Calculated properties

* AlRu7 (P2/m): DFT-r2SCAN conventional cell volume 109.5 Å³, number of atoms in the cell 8
* NbTa₂Fe₃ (P4/mmm, no. 123): PET-OMat-S (machine-learned potential) conventional cell volume (Z = 1) 86.59 Å³
* BaCrO₂F (Cmcm, no. 63): r2SCAN+rVV10 conventional cell volume 274.8 Å³, number of atoms in the cell 20
* Na₂Ca₃Br₆Cl₂ (R-3m, no. 166): r2SCAN+rVV10 conventional cell volume (hexagonal axes) 1234 Å³, number of atoms in the cell 39, volume per atom 31.65 Å³